DFT results

- film of Pa-3 PtP<sub>2</sub>(110) on C2/c ZrMo<sub>2</sub>O<sub>8</sub>(001): r2SCAN+rVV10 work of separation 0.680 J/m², shortest distance across 1.60 Å, interface dipole -0.195 eV
- Na<sub>4</sub>Cd<sub>3</sub>PaO<sub>8</sub> (R-3m, No. 166): HSE theoretical gap of one spin 4.11 eV
- PrP (Fm-3m, No. 225), holes: HSE highest power factor over relaxation time (300 K) 3.6 ×10¹⁰ W/(m K² s), highest power factor over relaxation time (600 K) 15 ×10¹⁰ W/(m K² s), highest power factor over relaxation time (900 K) 33 ×10¹⁰ W/(m K² s)
- CsAg<sub>3</sub>HfS<sub>4</sub> (P-43m, No. 215): r2SCAN+rVV10 energy above hull 110 meV/atom, cohesive energy 4.11 eV/atom, density 4.86 g/cm³, formation energy with spin-orbit coupling -0.858 eV/atom